First-principles data

Compound  Symmetry  Theory  Remark  Result
Cs2F6Ge  Fm-3m, cubic  r2SCAN+rVV10  -  net moment 0.00 μB/formula unit
Fe2Ni5Al  I4/mmm  r2SCAN  -  total magnetic moment per formula unit 7.90 μB
AsNaPt  I4_1md, tetragonal  r2SCAN  -  total magnetic moment 0.00 μB per formula unit
Ni2SnSi  Pbcm  r2SCAN  -  magnetic moment 0.00 μB/formula unit
CrO6SbSr2  C2/m, monoclinic  r2SCAN+rVV10  -  net magnetic moment 0.00 μB/formula unit
Co6FePd  P3m1, trigonal  PBEsol  another spin order may be lower  net moment 12.44 μB/formula unit
Au2KSe4Tl  P4/m, tetragonal  r2SCAN+rVV10  -  total spin moment per formula unit 0.00 μB
Ce2O2S  P-3m1  r2SCAN+D3(BJ)  doubtful: the smearing may have much effect on the result  total magnetic moment 2.00 μB/formula unit
CoPt2Rh6  C2/m, monoclinic  PBEsol  other calculations of this phase find no net moment  total magnetic moment 2.61 μB/formula unit
FeMn3Pd3Pt  Pmm2, orthorhombic  r2SCAN  not the ground state  magnetic moment 16.39 μB/formula unit
Na8CrAs4  Fd-3m  PBE  another spin order may be lower  magnetic moment 2.00 μB/formula unit
F4FeLi  P2_1/c, monoclinic  r2SCAN+U  -  total magnetic moment per formula unit 0.00 μ_B
CoSiY2  Amm2, orthorhombic  r2SCAN  -  total magnetic moment 0.9 μB/formula unit
AlGa3O6  R3, rhombohedral  r2SCAN  -  net moment per formula unit 0.00 μB
BeF6HgRb  C2, monoclinic  r2SCAN  -  magnetic moment 0.00 μB/formula unit
La2Zn2O5  Pnma  HSE06  -  total magnetic moment 0.00 μB/formula unit
MnAg2  Immm  r2SCAN  the magnetic order is undecided  magnetic moment 4.25 μB/formula unit
AgBaCuGeTe4  P3_1, trigonal  r2SCAN  -  magnetic moment per formula unit 0.00 μB
Mn4N3  I4/mmm, tetragonal  r2SCAN  -  net moment 0.8 μB/formula unit
Sc4CoNi3  P4/mmm  WC  -  net moment per formula unit 0.37 μB
LuO4Pa  P4/mmm, tetragonal  HSE06  -  total spin moment per formula unit 0.00 μB
orthorhombic LaInO3  Pnma  r2SCANh  -  total magnetic moment 0.00 μB per formula unit
LiScTe2  P-3m1, trigonal  r2SCAN+rVV10  -  total magnetic moment 0.00 μB/formula unit
CaO4Sr  P2/c, monoclinic  HSE06  -  magnetic moment 0.00 μB/formula unit